DFT results

Compound; Space group; System; Method; Seebeck coefficient at 300 K (doping 1e+18 per cm³) [μV/K]; Seebeck coefficient at 300 K (doping 1e+19 per cm³) [μV/K]; Seebeck coefficient at 300 K (doping 1e+20 per cm³) [μV/K]
CaCuScTe3; P21/m; electrons; HSE06 + spin-orbit coupling; -462; -266; -84